DFT results

Calculations on orthorhombic Ca-Cu compound CaCu (Cmcm, orthorhombic) with SevenNet-0 (machine-learned potential) yield a cell volume V of 190.1 Å³ and a number of atoms in the cell of 8.
With PET-OMAD-S (machine-learned potential), we obtain for tetragonal Zr-Zn compound ZrZn3 (I4/mmm, tetragonal) a cell volume V (Z = 4) of 255.6 Å³.